Calculations on monoclinic BaPdO3 in No. 12 with MACE-MPA-0+D3(BJ) (machine-learned potential) yield a unit cell volume (Z = 4) of 301.7 Å³.
With DFT-PBE, we obtain for Sr2TiNbO6 in I4/m a unit cell volume of 255.9 Å³ and a number of atoms in the cell of 20.
Calculations on SrPdAl3 in Fmm2 with DFT-r2SCAN yield a cell volume V (20 atoms) of 418.0 Å³ and a volume per atom of 20.90 Å³.
With SevenNet-0+D3(BJ) (machine-learned potential), we obtain for GaAl2N3 in Pm a unit cell volume of 129.3 Å³ and a number of atoms in the cell of 12.
With DFT-r2SCAN, we obtain for monoclinic indium disilicate (In2Si2O7) in No. 14 a cell volume (22 atoms) of 261.4 Å³.
Calculations on Cd3SSe2 in P63mc with Stillinger-Weber (force field) yield a volume of the unit cell of 320.5 Å³ and a number of atoms in the cell of 12.
With r2SCAN+rVV10, we obtain for monoclinic LaSbS2Br2 in No. 14 a cell volume V (Z = 8) of 1355 Å³.
Calculations on tetragonal Ti2Co3RhIn2 in No. 129 with DFT-r2SCAN yield a cell volume of 230.4 Å³ and a number of atoms in the cell of 16.
Calculations on inverse spinel nickel gallate in No. 91 with DFT-r2SCAN yield a cell volume V of 282.8 Å³ and a number of formula units Z of 4.
With rev-vdW-DF2, we obtain for SnMoS4 in P3m1 a conventional cell volume of 122.4 Å³, a number of atoms in the cell of 6 and a volume per atom of 20.40 Å³.
Calculations on monoclinic Ta2PtNiSi4 in No. 6 with DFT-PBEsol yield a conventional cell volume (Z = 1) of 116.2 Å³.
Calculations on triclinic PN2Cl5 in No. 1 with HSE06+D3 yield a volume of the conventional unit cell of 231.1 Å³, a number of formula units Z of 1 and a volume per atom of 28.88 Å³.